{"formula": "La3Ru2Zn9", "sg": "Immm", "xc": "DFT (r2SCAN)", "L*": 83, "CIELAB a* (+ red, − green)": -1, "CIELAB b*": 6, "CIELAB chroma C*": 6}
{"formula": "tetragonal KNaTe", "sg": "P4/nmm", "xc": "DFT (r2SCAN)", "median of the optical transition energies [eV]": 5.324}
{"formula": "orthorhombic TiBi₄", "sg": "Ibam", "xc": "r²SCAN+rVV10", "wavelength of the reflectance dip [nm]": 480, "R at the reflectance dip [%]": 58}
{"formula": "monoclinic SrCa₄Se₅", "sg": "C2/m", "case": "(010) face, outermost layer SrCa₄Se₅, subsurface SrCa₄Se₅, from the bulk band edges", "xc": "r²SCAN+rVV10", "CBM depth below vacuum [eV]": 2.54}
{"formula": "tetragonal Li₂InBS₄", "sg": "I4̄", "xc": "PET-OMat-S (machine-learned potential)", "softest optical mode frequency at q = 0 (negative if unstable) [cm-1]": 107.7}
{"formula": "Mn2Pd9Zn", "sg": "P4/mmm", "xc": "DFT (r2SCAN)", "⟨q_Bader⟩(Mn) [e]": 0.98, "⟨q_Bader⟩(Pd) [e]": -0.28, "⟨q_Bader⟩(Zn) [e]": 0.57}
{"formula": "orthorhombic ScMgNi", "sg": "Cmcm", "xc": "DFT (r2SCAN)", "elastic modulus c44 [GPa]": 54.0, "elastic modulus c55 [GPa]": 50.1, "elastic modulus c66 [GPa]": 30.1}
{"formula": "monoclinic Lu₂O₂(O₂)", "sg": "C2/m", "xc": "DFT (r2SCAN)", "shear modulus G [GPa]": 77.9, "modulus of elasticity in tension [GPa]": 203, "Poisson ratio (ν)": 0.31, "crystallographic density Dx [g/cm3]": 9.47, "bulk modulus of elasticity [GPa]": 173, "universal anisotropy": 0.60}
{"formula": "monoclinic PtTe₂ (platinum ditelluride)", "sg": "C2/m", "case": "free-standing 2D crystal, 1L", "xc": "r²SCAN+D3(BJ)", "CBM depth below vacuum [eV]": 4.08}
{"formula": "triclinic C₉H₁₀NO₉Tb", "sg": "P1̄", "xc": "r²SCAN+rVV10", "distance between the nearest terbium and oxygen atoms [Å]": 2.27}
{"formula": "rhombohedral GaAl₃O₆", "sg": "R3̄", "xc": "DFT (r2SCAN)", "maximum phonon frequency [cm-1]": 857, "highest LO phonon frequency at Γ [cm-1]": 857, "phonon band centre [cm-1]": 471, "Debye temperature from the mean phonon frequency [K]": 903, "largest phonon band gap [cm-1]": 0, "E_ZPE [meV atom⁻¹]": 87.6}
{"formula": "orthorhombic Pt₂CuAl", "sg": "Pmmm", "case": "neutral Cu-site vacancy, simulation box of 32 atoms", "xc": "DFT-PBEsol", "N(E) within ~0.4 eV of EF [states/eV per atom]": 0.276}
{"formula": "RbNpBr6", "sg": "C2/m", "xc": "r²SCAN+rVV10", "principal EFG component Vzz at the Rb site [×10²¹ V/m²]": -0.49, "electric field gradient asymmetry η at the rubidium nucleus": 0.60, "Rb quadrupolar coupling constant CQ (absolute value) [MHz]": 1.58, "highest nuclear quadrupole resonance frequency of rubidium [MHz]": 0.837}
{"formula": "orthorhombic CuIrO₄", "sg": "Cmmm", "xc": "DFT (r2SCAN)", "relative mass loss Δm/m0 for the first O₂ release step [%]": 1.7}
{"formula": "V3MnRu2", "sg": "P4/mmm", "xc": "DFT (r2SCAN)", "distance between the nearest vanadium and manganese atoms [Å]": 2.56, "distance between the nearest vanadium and ruthenium atoms [Å]": 2.59}
{"formula": "monoclinic ZnTi(BO₃)₂", "sg": "P2₁/c", "case": "Pr incorporated on the Zn sublattice", "xc": "r²SCAN with HSE06 band edges", "remark": "further charges may be stable; 4f levels left out", "charge-state transition level (0/+1) referenced to the VBM [eV]": 3.46, "charge-state transition level (0/+1) under the CBM [eV]": 0.92}